DFT results

At the r2SCAN level, the (01-12) surface of CaScO2 (R-3m) shows a specific surface energy of 0.8 J/m^2.
According to r2SCAN, YNb2Ga4 (I4/mmm, No. 139) (remark: metallic, and in good metals electrons carry most of the heat) has a Pugh's ratio B/G of 1.68, a longitudinal sound velocity vL of 5.57 km/s, a transverse acoustic velocity of 3.21 km/s, a mean sound velocity vm of 3.56 km/s, a Debye temperature of 405 K and a lower limit of lattice thermal conductivity of 0.97 W/(m K).